Computed values

Within r2SCAN, sodium manganate(VII) (space group I41/a) is found to have a D_calc of 3.05 g/cc and a cohesive energy per atom of 4.08 eV atom⁻¹.
Within HSE06, AcPdBi (space group F-43m) is found to have a calculated min. direct gap of 0.17 eV.
Within r2SCAN+U+rVV10, BaCdCo2O5 (space group P4/mmm) is found to have a mean atomic volume of 12.2 Å3/atom.
Hg3Se2Te (space group P-3m1) was studied in r2SCAN (remark: doubtful), where its heat of formation equals -0.07 eV atom⁻¹.